DFT results

[a learned potential, harmonic, on a structure that the potential relaxed and DFT didn't] Cu2Ti2GeO8 (C2/m): first phononic band gap edge ratio from a machine-learned interatomic potential (upper/lower, 1 when there is no gap) = 1, zero-point energy from a machine-learned potential = 73.1 meV per atom, vibrational entropy at 298 K from a machine-learning potential = 220 J/(mol K)
[PET-OMat, harmonic, on a structure that the potential relaxed and DFT didn't] GaCrMoTe4 (P3m1): first phononic band gap edge ratio from a machine-learned interatomic potential (upper/lower, 1 when there is no gap) = 1.04, zero-point energy from a machine-learned potential = 25.2 meV per atom, vibrational entropy at 298 K from a machine-learning potential = 276.5 J/(mol K)
[PET-MAD, harmonic, on a structure that the potential relaxed and DFT didn't] SrHfSnS₅ (Pbam, #55): first phononic band gap edge ratio from a machine-learned interatomic potential (upper/lower, 1 when there is no gap) = 1, zero-point energy from a machine-learned potential = 35.3 meV per atom, vibrational entropy at 298 K from a machine-learning potential = 260.0 J/(mol K)
[PET-OMat, harmonic, on a structure that the potential relaxed and DFT didn't] Ti₃Nb₂Sb (P3̄c1, #165): first phononic band gap edge ratio from a machine-learned interatomic potential (upper/lower, 1 when there is no gap) = 1, zero-point energy from a machine-learned potential = 29.2 meV per atom, vibrational entropy at 298 K from a machine-learning potential = 205.2 J/(mol K)
[a learned potential, harmonic, on a structure that the potential relaxed and DFT didn't] LaMgNi₂Ge₂ (P3̄m1, #164): first phononic band gap edge ratio from a machine-learned interatomic potential (upper/lower, 1 when there is no gap) = 1.15, zero-point energy from a machine-learned potential = 30.9 meV per atom, vibrational entropy at 298 K from a machine-learning potential = 203.4 J/(mol K)
[a learned potential, harmonic, on a structure that the potential relaxed and DFT didn't] ordered Mg₀.₅Zn₀.₅S (R3m, #160): first phononic band gap edge ratio from a machine-learned interatomic potential (upper/lower, 1 when there is no gap) = 1.02, zero-point energy from a machine-learned potential = 43.9 meV per atom, vibrational entropy at 298 K from a machine-learning potential = 54.0 J/(mol K)
[PET-MAD, harmonic, on a structure that the potential relaxed and DFT didn't] Lu₂Zn₂O₅ (C2/m, #12): first phononic band gap edge ratio from a machine-learned interatomic potential (upper/lower, 1 when there is no gap) = 1, zero-point energy from a machine-learned potential = 55.9 meV per atom, vibrational entropy at 298 K from a machine-learning potential = 211.5 J/(mol K)
[a learned potential, harmonic, on a structure that the potential relaxed and DFT didn't] InGa₂AlO₆ (Pna2₁, #33): first phononic band gap edge ratio from a machine-learned interatomic potential (upper/lower, 1 when there is no gap) = 1, zero-point energy from a machine-learned potential = 75.9 meV per atom, vibrational entropy at 298 K from a machine-learning potential = 167 J/(mol K)
[PET-MAD, harmonic, on a structure that the potential relaxed and DFT didn't] CaLa₂ZrSe₆ (P2₁/c, #14): first phononic band gap edge ratio from a machine-learned interatomic potential (upper/lower, 1 when there is no gap) = 1, zero-point energy from a machine-learned potential = 24.0 meV per atom, vibrational entropy at 298 K from a machine-learning potential = 399 J/(mol K)
[a learned potential, harmonic, on a structure that the potential relaxed and DFT didn't] CuAlZrSiN₄ (Pc, #7): first phononic band gap edge ratio from a machine-learned interatomic potential (upper/lower, 1 when there is no gap) = 1.18, zero-point energy from a machine-learned potential = 84.7 meV per atom, vibrational entropy at 298 K from a machine-learning potential = 130.4 J/(mol K)
[PET-MAD, harmonic, on a structure that the potential relaxed and DFT didn't] InSi₃N₅ (Pna2₁, #33): first phononic band gap edge ratio from a machine-learned interatomic potential (upper/lower, 1 when there is no gap) = 1.02, zero-point energy from a machine-learned potential = 101.9 meV per atom, vibrational entropy at 298 K from a machine-learning potential = 110.7 J/(mol K)
[PET-MAD, harmonic, on a structure that the potential relaxed and DFT didn't] Ag₂IrGa (P4mm, #99): first phononic band gap edge ratio from a machine-learned interatomic potential (upper/lower, 1 when there is no gap) = 1, zero-point energy from a machine-learned potential = 22.7 meV per atom, vibrational entropy at 298 K from a machine-learning potential = 164.8 J/(mol K)
[a learned potential, harmonic, on a structure that the potential relaxed and DFT didn't] Zr15ReO32 (P1): first phononic band gap edge ratio from a machine-learned interatomic potential (upper/lower, 1 when there is no gap) = 1, zero-point energy from a machine-learned potential = 71.6 meV per atom, vibrational entropy at 298 K from a machine-learning potential = 797 J/(mol K)
[a learned potential, harmonic, on a structure that the potential relaxed and DFT didn't] Al₂GeO₅ (C2/c, #15): first phononic band gap edge ratio from a machine-learned interatomic potential (upper/lower, 1 when there is no gap) = 1, zero-point energy from a machine-learned potential = 91.3 meV per atom, vibrational entropy at 298 K from a machine-learning potential = 91.2 J/(mol K)
[a learned potential, harmonic, on a structure that the potential relaxed and DFT didn't] Sr₇Mg₅Cd₁₂As₁₆ (Cm, #8), element: Mg: first phononic band gap edge ratio from a machine-learned interatomic potential (upper/lower, 1 when there is no gap) = 1.07, zero-point energy from a machine-learned potential = 25.0 meV per atom, vibrational entropy at 298 K from a machine-learning potential = 1564 J/(mol K), MLIP-predicted mean magnesium phonon frequency = 196 cm-1, MLIP-predicted per-axis RMS thermal displacement of Mg atoms at 298 K = 0.192 Å
[PET-MAD, harmonic, on a structure that the potential relaxed and DFT didn't] AuGeSe₃ (Pm, #6): first phononic band gap edge ratio from a machine-learned interatomic potential (upper/lower, 1 when there is no gap) = 1.09, zero-point energy from a machine-learned potential = 27.0 meV per atom, vibrational entropy at 298 K from a machine-learning potential = 201.5 J/(mol K)